DFT results

[PBE] Mn7Co (space group Im-3m) (remark: doubtful): total magnetic moment = 9.63 μB/formula unit
[r2SCAN+U] MnPtO4 (space group Cmmm): magnetic moment = 3.17 μB per formula unit
[r2SCAN] Co2HTeO6 (space group P21): net magnetic moment = 0.00 μB per formula unit
[r2SCAN+rVV10] Ru2CoAl2 (space group I4/mmm) (remark: another spin order may be lower): magnetic moment = 3.14 μB per formula unit
[MS0] LaYMo2O8 (space group I-4m2) (remark: another spin order may be lower): net moment per formula unit = 2.00 μB
[r2SCAN+U+rVV10] Ca2FeO3Br (space group P4/nmm): magnetic moment = 0.00 μB/formula unit
[r2SCAN] SrCo2NbN3 (space group P1): net magnetic moment = 1.98 μB per formula unit
[r2SCAN+rVV10] BaAl2SiS6 (space group P1): magnetic moment = 0.00 μB/formula unit